DFT results

According to r2SCAN, Ba2Pt4GaSb3 in P-4m2 has an energy above hull of 25 meV/atom, a cohesive energy of 4.62 eV/atom, a states at Fermi level of 0.55 per eV per atom, an unenhanced Sommerfeld coefficient of 13.1 mJ/(mol K²), a density of 10.53 g/cm³ and a formation energy with spin-orbit coupling of -0.862 eV/atom. At the r²SCAN+U level, monoclinic RhCrO4 in P21/c, no. 14 shows an energy above hull of 0.0 meV/atom, a states at Fermi level of 0.15 per eV per atom, an unenhanced Sommerfeld coefficient of 2.16 mJ/(mol K²) and a density of 6.07 g/cm³. According to r2SCAN, orthorhombic Rh4ZrSi2 in Pnma, no. 62 has an energy above hull of 0.0 meV/atom, a cohesive energy of 6.25 eV/atom, a states at Fermi level of 0.45 per eV per atom, an unenhanced Sommerfeld coefficient of 7.35 mJ/(mol K²) and a density of 9.32 g/cm³. At the r2SCAN level, Ba2Ag2Au4Al in I4/mmm shows an energy above hull of 112 meV/atom, a cohesive energy of 3.51 eV/atom, a states at Fermi level of 0.33 per eV per atom, an unenhanced Sommerfeld coefficient of 7.02 mJ/(mol K²), a density of 9.90 g/cm³ and a formation energy with spin-orbit coupling of -0.479 eV/atom.